Calculated properties

crystal & space group & case & method & result \\
\hline
triclinic Ga4Sr3O9 & P-1 & (010) surface, outermost layer O, subsurface Ga, from the bulk band edges & HSE06 & VBM depth below vacuum 7.3 eV \\
γ-Si3N4 & Fd-3m & at 300 K & r²SCAN & frequency ω at which the normalized cumulative κ_L of 100 nm grains reaches 50% 271 cm^-1; frequency ω at which the normalized cumulative κ_L of 100 nm grains reaches 90% 543 cm^-1 \\
trigonal NiSiP2 & P3m1 & Sn substitutional on Si, 25% Sn & r²SCAN & DOS within ~0.4 eV of E_F 0.367 states/eV per atom \\
I-42d CdSnP2(100) on F-43m GaAs(100), fit 2 & - & - & r²SCAN+rVV10 & shortest interatomic distance across the interface 2.32 Å \\